Computed values

[PBEsol] YNi4Si in Cmmm: cell volume V (Z = 2) = 157.6 Å³, volume per atom = 13.13 Å³
[r2SCAN] Ca4Pd2Zn3 in C2/m: cell volume V (Z = 2) = 428.9 Å³, volume per atom = 23.83 Å³